First-principles data

## ZrTaSi (I4/mmm)
r2SCAN results
energy above the convex hull: 17 meV atom⁻¹
cohesive energy per atom: 6.87 eV atom⁻¹
total DOS at the Fermi energy: 0.45 per eV per atom
bare electronic specific heat coefficient γ: 3.18 mJ/(mol K²)
ρ: 9.16 g/cm3
formation energy per atom including spin-orbit coupling: -0.764 eV atom⁻¹